crystal; symmetry; experiment; theory; result
TeO2 (tellurium dioxide); No. 5; "TeO2 (P41212): cohesive energy 3.57 eV per atom (heats of formation), formation enthalpy -77.69 kcal/mol (298 K); TeO2 (paratellurite, P41212): density 5.99 g/cm³ (298 K)"; r²SCAN; "E_above_hull 35 meV/atom; atomization energy per atom 3.67 eV per atom; density ρ 5.55 g cm⁻³; ΔEf with SOC -1.004 eV per atom"
C36H36N2O3Zn; C2; -; r2SCAN+rVV10; "E_above_hull 146 meV/atom; atomization energy per atom 5.02 eV per atom; density ρ 1.38 g cm⁻³"
Ce2NpO6; No. 164; -; r²SCAN; "E_above_hull 0.0 meV/atom; atomization energy per atom 6.97 eV per atom; density ρ 8.48 g cm⁻³; ΔEf with SOC -3.716 eV per atom"
CsPuH2F6; No. 15; -; r²SCAN; "E_above_hull 63 meV/atom; atomization energy per atom 4.32 eV per atom; density ρ 5.20 g cm⁻³; ΔEf with SOC -2.921 eV per atom"